Simulation summary

Crystal  Space group  Theory  Result
Gd9ZnGa2  Cmmm  PBEsol+U  unit cell volume (24 atoms) 652.3 Å³
AlO(OH)  R3m  optB86b-vdW  unit cell volume (hexagonal axes) 95.40 Å³; number of formula units Z 3
ZrSiO4  Pmc21  DFT (PBEsol)  unit cell volume 205.2 Å³; number of formula units Z 2
FeCoPd2  Pmmm  EAM (force field)  unit cell volume (Z = 1) 52.98 Å³; volume per atom 13.25 Å³